DFT results

Na₂PbZnF₆ [Fm3̄m, No. 225] was studied in PET-MAD-S 1.6+D3(BJ) (machine-learned potential), where its unit cell volume (Z = 4) equals 657.4 Å³.